Computed values

Crystal  Space group  Case  Method  Remark  Result  expt.
K4(H2P2O7)2·H2O  C2/c  -  HSE06  -  calculated least direct gap 7.21 eV; calculated band gap with spin-orbit coupling 7.12 eV  -
cristobalite-type BPO4  I-4  V_O× center, at the O-rich extreme  r2SCAN  -  formation energy 4.8 eV  -
Tl2PaPu2S6  C2/m  -  r2SCAN+rVV10  -  net magnetic moment 0.0 μB per atom  -
Na2Mn2O3  P43212  -  r2SCAN+U  -  mean electron effective mass 0.48 electron masses  -
Sr6Sn5N2  Pmmn  -  r2SCAN  -  states at the Fermi level per eV per atom of its element (Sr 4d) 0.11; states at the Fermi level per eV per atom of its element (Sn 5s) 0.003; states at the Fermi level per eV per atom of its element (Sn 5p) 0.16; states at the Fermi level per eV per atom of its element (N 2p) 0.059  -
Cu2HgGeTe2Se2  C2  -  GW (G0W0 from HSE06)  -  quasiparticle weight at valence top 0.72; quasiparticle weight at conduction bottom 0.75  -
Hf2CdC  R-3m  -  r2SCAN  -  lowest optical phonon at the zone centre (negative if imaginary) 76.04 cm⁻¹  -
Ce4ThN5  I4/m  -  r2SCAN  -  sizes of spin moments (with spin-orbit coupling, Ce) 0.65 μB; net spin moment (with spin-orbit coupling) 3.19 μB per formula unit  -
CaIr4Ge6  I-42m  -  r2SCAN  -  nearest neighbours (Ir–Ge) 2.40 Å; nearest neighbours (Ca–Ir) 3.06 Å  -
Zn0.75Mg0.25SiN2  Pna21  random substitutional alloy  HSE06  -  calculated band gap with spin-orbit coupling 4.97 eV; calculated least direct gap 5.41 eV; calculated gap bowing 0.30 eV  -
LiI(100) (Fm-3m)/SnO(001) (P4/nmm) interface  -  -  r2SCAN+rVV10 with HSE06 band edges  -  valence offset (film less substrate) -1.93 eV; conduction offset (film less substrate) 2.79 eV  -
amorphous Sn–Zn–Hf–O (22.5 at.% Sn, 8.7 at.% Zn, 5.1 at.% Hf and 63.8 at.% O)  -  -  r2SCAN+rVV10  a learned potential made the glass  density 6.858 g/cm³; Young's modulus 123.283 GPa; mean coordination of the cations 5.599; mean bond length 2.063 Å; formation energy -2.009 eV/atom  -
YIrBi  P-62m  -  r2SCAN  -  interband ε2 (3 eV) 19; interband ε2 (5 eV) 12  -
Zr2TaNbGe2  Immm  -  LDA  -  calculated band gap 0.0 eV  -
W2Se3S  P-6m2  -  HSE06 + spin-orbit coupling  -  undoped carriers of each sign (600 K) 3.3e+16 per cm³; undoped carriers of each sign (900 K) 6.9e+17 per cm³  -
LaSb3O9  Cmcm  La on Sb's site, site 4a at 0 0 0  r2SCAN with HSE06 band edges  further charges may be stable  zero phonon line (electron capture at charge -1) 2.26 eV; relaxation energy (electron capture at charge -1) 1.21 eV; mean phonon energy (electron capture at charge -1) 50 meV; lower bound on the Huang Rhys factor (electron capture at charge -1) 24.2; classical barrier to nonradiative capture (electron capture at charge -1) 0.23 eV; emission peak if radiative (electron capture at charge -1) 1.05 eV  -
BaZn2(BO3)2  P212121  electrons  HSE06 + spin-orbit coupling  -  Seebeck coefficient at 300 K (doping 1e+18 per cm³) -397 μV/K; Seebeck coefficient at 300 K (doping 1e+19 per cm³) -207 μV/K; Seebeck coefficient at 300 K (doping 1e+20 per cm³) -64 μV/K  -
Hf4CrN5  R-3m  V_Cr× center, 40-atom simulation cell  HSE06  -  largest spin moment on one atom 2.403 μB  -
Li2ZnGeO4  Pmn21  -  HSE06  -  electronic permittivity 2.96; refractive index 1.72; birefringence 0.071; reflectance below the gap 0.070; electronic polarisability 8.08 Å³ per formula unit  -
Lu1.5Bi0.5Ru2O7  Fd-3m  random alloy  r2SCAN  -  mean nearest neighbour distances (Lu–O) 2.36 Å; mean nearest neighbour distances (Bi–O) 2.45 Å  -
SrCu2S2  Pnma  (100) face, terminated by S over 2 Sr, from the bulk band edges  HSE06  -  surface ionization energy 4.2 eV  -
Sc2PdAg  P4/mmm  (001) face  r2SCAN  -  surface energy 1.3 J/m²  -
Ba2CeGaS5  Cmc21  -  r2SCAN+rVV10  -  calculated least direct gap 0.15 eV  -
Pd  Fm-3m  +1.5% biaxial strain in the (111) plane  r2SCAN  -  calculated band gap 0.0 eV  unstrained Pd (Fm-3m): band gap 0 eV (a metal, no gap)
amorphous HfO2  -  Pt_i center, mean of the individual site values  HSE06  this method missed its lab check; a learned potential made the glass; often inside a band  vertical level above valence band (charge +3 to +4) -0.37 eV; vertical level below conduction band (charge +3 to +4) 5.99 eV; vertical level above valence band (charge +2 to +3) -0.09 eV; vertical level below conduction band (charge +2 to +3) 5.71 eV  -
Au3NbTe2Se2  Cmm2  -  r2SCAN+rVV10 and r2SCAN  -  strongest infrared line 273 cm-1; strongest infrared line's intensity 57.9 km/mol; total infrared intensity 182 km/mol; highest polar longitudinal frequency 275 cm-1  -
B2 GdAg  -  -  r2SCAN  -  elastic constant (C11) 96.5 GPa; elastic constant (C12) 54.0 GPa; elastic constant (C44) 33.7 GPa  -
Cu2MgSe2  R-3m  -  r2SCAN  -  mean Bader charge (Cu) 0.31 e; mean Bader charge (Mg) 1.67 e; mean Bader charge (Se) -1.15 e  -
Cs2NbTeS2  C2/m  -  r2SCAN+rVV10  -  field gradient Vzz (Nb) -9.64 ×10²¹ V/m²; field gradient's asymmetry (Nb) 0.77; quadrupole coupling size (Nb) 74.6 MHz; highest NQR line (Nb) 11.8 MHz; field gradient Vzz (Te) -5.68 ×10²¹ V/m²; field gradient's asymmetry (Te) 0.37  -
La5TiAl2C2  I4/mmm  -  HSE06  -  volume 26 Å³ per atom  -
Ba3Cu2Si4  C2/m  (001) face, film thickness 8.7 Å  LDA  -  density of states within about 0.2 eV of the Fermi level 0.742 states/eV per atom  -
ZnPd2PtO6  Cmmm  -  r2SCAN  -  interband ε2 (0.5 eV) 6.4; interband ε2 (0.75 eV) 11; interband ε2 (1 eV) 3.8; interband ε2 (1.25 eV) 12; interband ε2 (1.5 eV) 15; interband ε2 (2 eV) 17  -